amorphous Al62La29Si9 oxide by r2SCAN+rVV10 (remark: a learned potential made the glass) → vibrational entropy S_vib at 300 K 2.09 k_B per atom, ZPVE 80.9 meV per atom